Q: What does r²SCAN+rVV10 give for C(0001) (P6₃/mmc)/Bi₂Te₃(0001) (R3̄m) (remark: this method failed a lab check: work of separation)?
A: The work of separation W_sep is 0.28 J m-2.